Task: estimate the r2SCAN + spin-orbit coupling result for BaPb2(BO3)2 [P-3].
Answer: r2SCAN-calculated gap including spin-orbit effects 3.49 eV